Computed values

crystal	symmetry	theory	remark	result
Sn3Si	P-4m2	DFT-r2SCAN	-	cell volume 124.2 Å³; number of formula units Z 1
Ba2TiSnO6	Pmm2	DFT-r2SCAN	-	cell volume (10 atoms) 135.5 Å³; volume per atom 13.55 Å³
IrPtAg2Cu6	Pm	PET-OMat-S (machine-learned potential)	-	cell volume 138.4 Å³; number of atoms in the cell 10
PbZn6S7	R3m	PET-OMat-S+D3(BJ) (machine-learned potential)	-	cell volume (hexagonal axes) 884.0 Å³; number of formula units Z 3
YMn3AlGa3O12	R-3	DFT-r2SCAN	not the ground state	cell volume (hexagonal axes) 585.4 Å³; number of formula units Z 3
Sc2Fe3Ir	R-3m	SevenNet-l3i5 (machine-learned potential)	-	cell volume (hexagonal axes) 265.3 Å³; number of atoms in the cell 18; volume per atom 14.74 Å³
NaGaO2	Pna21	SevenNet-0+D3(BJ) (machine-learned potential)	-	cell volume 212.8 Å³; number of formula units Z 4
BaPdO3	P63/mmc	DFT-r2SCAN	-	cell volume 148.2 Å³; number of formula units Z 2
Bi2Sc4SeTe8	Cm	PBE+D3(BJ)	-	cell volume 896.7 Å³; number of atoms in the cell 30
Sc5GeS5	C2/m	DFT-HSE06	-	cell volume (Z = 2) 434.2 Å³
NaCuFeF6	P321	PBE+U	-	cell volume 352.1 Å³; number of formula units Z 3; volume per atom 13.04 Å³
Co3Al	I4/mmm	DFT-PBEsol	-	cell volume 87.81 Å³; number of formula units Z 2
chromium arsenide (CrAs)	Pnma	revPBE+D3	-	cell volume (Z = 4) 114.9 Å³; volume per atom 14.36 Å³
ScPd2Ag	P4/mmm	DFT-r2SCAN	-	cell volume 64.96 Å³; number of atoms in the cell 4
Pb3Se2Te	C2/c	DFT-PBE	-	cell volume 764.0 Å³; number of formula units Z 4
RuNi2Pt2Pd	P4/mmm	PET-OMat-S (machine-learned potential)	-	cell volume (Z = 1) 82.23 Å³
HfMoN	P4/nmm	OFR2	-	cell volume (Z = 2) 77.69 Å³
CaCu2O2	I41/amd	DFT-PBE	-	cell volume 272.9 Å³; number of atoms in the cell 20
D03 Cu3Sn	-	SCAN	-	cell volume 221.9 Å³; number of formula units Z 4
MnNi3S4	P-43m	SOGGA	-	cell volume (8 atoms) 128.3 Å³
zinc-blende AlAs	F-43m	PET-OMat-S (machine-learned potential)	-	cell volume (8 atoms) 188.4 Å³
Cs4MgBi2	P21/c	DFT-r2SCAN	-	cell volume 753.8 Å³; number of formula units Z 2
La4SSe5	Immm	DFT-r2SCAN	-	cell volume 630.6 Å³; number of formula units Z 2
Remeika phase Nd3Co4Sn13	Pm-3n	DFT-r2SCAN	-	cell volume (40 atoms) 878.4 Å³; volume per atom 21.96 Å³